[r2SCAN+rVV10] AlSAt (Pca2₁, no. 29): theoretical smallest valence-to-conduction band separation at the same k-point = 2.93 eV, bandgap calculated with spin–orbit coupling (SOC) = 2.19 eV, theoretical lowest direct energy gap with spin–orbit effects = 2.20 eV